Computed values

## Ga₄S₄TeSe [Imm2]
PET-OMAD-S (machine-learned potential) results
remark: doubtful: the k-mesh, or the interpolation on it, may be too coarse
orientation-averaged linear thermal expansion coefficient αL(300 K): 12.52 10⁻⁶/K
overall Grueneisen parameter (T = 300 K): 0.673